Computed values

r2SCAN meta-GGA gives Ba2Pd3Ga4Ge (space group No. 115) a width of the hyperbolic frequency range of 0.00 eV and an absorptive part ε2 of the interband dielectric function averaged from 800 to 2500 nm of 42.

r2SCAN meta-GGA predicts that Cu2Zn6Al (space group No. 12) has a width of the hyperbolic frequency range of 0.00 eV and an absorptive part ε2 of the interband dielectric function averaged from 800 to 2500 nm of 54.

r2SCAN meta-GGA gives MgNiIr2 (space group C2/m) a width of the hyperbolic frequency range of 0.00 eV and an absorptive part ε2 of the interband dielectric function averaged from 800 to 2500 nm of 51.

r2SCAN meta-GGA gives La6In5Sn (space group No. 65) a width of the hyperbolic frequency range of 0.00 eV and an absorptive part ε2 of the interband dielectric function averaged from 800 to 2500 nm of 42.